{"compound": "LaPtAuAl5", "space_group": "Imm2", "system": "(100) surface, 8.3 Å film", "method": "r2SCAN+rVV10", "remark": "doubtful: it includes the strain energy of another functional's geometry", "surface energy [J m-2]": 1.5}